Computed values

1. sulvanite-type Cu₃VSe₄(100) on PbFCl-type NdOCl(001): r²SCAN+rVV10 shortest interatomic distance across the interface 2.35 Å
2. Pnma HfSi(001) on I4/mmm Bi2O2Te(112): r²SCAN+rVV10 shortest interatomic distance across the interface 2.04 Å
3. hexagonal AuSn(0001) on monoclinic GdNbO₄(010): r²SCAN+rVV10 shortest interatomic distance across the interface 2.28 Å, interfacial dipole shift -0.06 eV
4. hexagonal WB₂(0001) on 4H SiC(101̄0), lattice match 3: r²SCAN+rVV10 shortest interatomic distance across the interface 2.09 Å, interfacial dipole shift -0.0273 eV
5. cubic RuAl(111) on cubic ZrO₂(111): r²SCAN+rVV10 shortest interatomic distance across the interface 1.86 Å
6. Pm-3n Nb3Sn(100) on I-43d Sc4C3(100): r²SCAN+rVV10 shortest interatomic distance across the interface 2.05 Å
7. tetragonal NbAs(001) on cubic Laves phase HfMo₂(100): r²SCAN+rVV10 shortest interatomic distance across the interface 2.63 Å, contact potential difference V_CPD 0.529 eV
8. tetragonal Co₂B(101) on L10 MnPt(001), lattice match 3: r²SCAN+rVV10 shortest interatomic distance across the interface 2.22 Å